BaPd2Ge (R-3m) was studied in DFT-r2SCAN, where its ε2^inter(0.5 eV) equals 5.9, its ε2^inter(0.75 eV) equals 5.3, its ε2^inter(1 eV) equals 4.8, its ε2^inter(1.25 eV) equals 5.7, its ε2^inter(1.5 eV) equals 8.5 and its ε2^inter(2 eV) equals 10. LaPd6Zn (P4/mmm) was studied in DFT-r2SCAN, where its ε2^inter(0.5 eV) equals 39, its ε2^inter(0.75 eV) equals 37, its ε2^inter(1 eV) equals 33, its ε2^inter(1.25 eV) equals 29, its ε2^inter(1.5 eV) equals 25 and its ε2^inter(2 eV) equals 18. Within DFT-r2SCAN, Ca2RhIrSi2 (Ibam) is found to have an ε2^inter(0.5 eV) of 13, an ε2^inter(0.75 eV) of 10, an ε2^inter(1 eV) of 15, an ε2^inter(1.25 eV) of 25, an ε2^inter(1.5 eV) of 20 and an ε2^inter(2 eV) of 13. Sr3In9Ga2 (Immm) was studied in DFT-r2SCAN, where its ε2^inter(0.5 eV) equals 95, its ε2^inter(0.75 eV) equals 67, its ε2^inter(1 eV) equals 52, its ε2^inter(1.25 eV) equals 42, its ε2^inter(1.5 eV) equals 31 and its ε2^inter(2 eV) equals 24. NbNi2S3 (P2_1/m) was studied in r2SCAN+rVV10, where its ε2^inter(0.5 eV) equals 21, its ε2^inter(0.75 eV) equals 10, its ε2^inter(1 eV) equals 11, its ε2^inter(1.25 eV) equals 8.0, its ε2^inter(1.5 eV) equals 9.0 and its ε2^inter(2 eV) equals 12. Y3Pt2 (P-3m1) was studied in DFT-r2SCAN, where its ε2^inter(0.5 eV) equals 39, its ε2^inter(0.75 eV) equals 28, its ε2^inter(1 eV) equals 22, its ε2^inter(1.25 eV) equals 23, its ε2^inter(1.5 eV) equals 22 and its ε2^inter(2 eV) equals 12. Within r2SCAN+U, SrCeTi2O6 (I-42m) is found to have an ε2^inter(3 eV) of 0.35 and an ε2^inter(5 eV) of 5.0. HoNiAl2 (Cmcm) was studied in DFT-r2SCAN, where its ε2^inter(0.5 eV) equals 38, its ε2^inter(0.75 eV) equals 24, its ε2^inter(1 eV) equals 19, its ε2^inter(1.25 eV) equals 28, its ε2^inter(1.5 eV) equals 31 and its ε2^inter(2 eV) equals 19.